| Formula | Symmetry | Method | Result |
|---|---|---|---|
| tetragonal Ru2NiGeSi2 | #123 | SevenNet-l3i5 (machine-learned potential) | cell volume V 77.10 Å³; number of formula units Z 1; volume per atom 12.85 Å³ |
| tetragonal YScZr6Cu4 | #107 | MACE-MPA-0 (machine-learned potential) | cell volume V 484.3 Å³; number of atoms in the cell 24 |
| rhombohedral In2Ga5P7 | #160 | DFT-PBEsol | cell volume V (hexagonal axes, Z = 3) 905.2 Å³ |
| trigonal MoSeTe | #164 | PBE+D3(BJ) | cell volume V 131.3 Å³; number of atoms in the cell 6 |
| orthorhombic BaUO4 (barium uranate) | #57 | DFT-r2SCAN | cell volume V (Z = 4) 389.5 Å³ |
| rhombohedral NaSr2InCl6 | #146 | r2SCAN+rVV10 | cell volume V (hexagonal axes, 30 atoms) 920.1 Å³; volume per atom 30.67 Å³ |
| orthorhombic MgGe5O6 | #25 | r2SCAN+rVV10 | cell volume V (Z = 1) 172.6 Å³ |
| orthorhombic TaW3 | #65 | PET-OMAD-S (machine-learned potential) | cell volume V 129.0 Å³; number of atoms in the cell 8; volume per atom 16.12 Å³ |
| tetragonal RuPtAl2 | #123 | vdW-DF2 | cell volume V (Z = 1) 59.01 Å³ |
| trigonal ScAl6GaN8 | #156 | DFT-r2SCAN | cell volume V 176.0 Å³; number of formula units Z 1 |
| tetragonal Cu3AsS4 | - | PET-OMAD-S (machine-learned potential) | cell volume V 284.4 Å³; number of atoms in the cell 16 |
| trigonal TiTa2Mo6 | #162 | DFT-r2SCAN | cell volume V (Z = 1) 145.1 Å³ |
| trigonal TaWS3Se | #156 | r2SCAN+D3(BJ) | cell volume V (12 atoms) 231.8 Å³ |
| cubic CoMgSb | #216 | MS1 | cell volume V (Z = 4) 215.1 Å³; volume per atom 17.92 Å³ |
| rhombohedral CsTl2YI6 | #146 | r2SCAN+rVV10 | cell volume V (hexagonal axes, 30 atoms) 1443 Å³ |
| cubic Ca2Pt | #225 | DFT-PBE | cell volume V (Z = 4) 341.4 Å³ |
| HgBiSb | C2/m | r2SCAN+rVV10 | cell volume V 363.1 Å³; number of formula units Z 4 |
| cubic YNi2Sn | #225 | DFT-r2SCAN | cell volume V (Z = 4) 267.8 Å³ |
| monoclinic In2Al5AsSb3P3 | #8 | DFT-PBEsol | cell volume V 712.6 Å³; number of atoms in the cell 28; volume per atom 25.45 Å³ |
| W3Mo | Pm-3n | DFT-PBEsol | cell volume V 126.6 Å³; number of atoms in the cell 8; volume per atom 15.83 Å³ |
| CsAuTeS2 | C2/m | r2SCAN+rVV10 | cell volume V (20 atoms) 618.6 Å³; volume per atom 30.93 Å³ |
| CoIrGeSi | Pmn21 | DFT-r2SCAN | cell volume V (8 atoms) 108.8 Å³; volume per atom 13.60 Å³ |
| tetragonal Cs2HgF4 | #139 | rev-vdW-DF2 | cell volume V (14 atoms) 315.7 Å³ |
| rhombohedral InGaN2 | #160 | DFT (LDA) | cell volume V (hexagonal axes) 158.6 Å³; number of atoms in the cell 12 |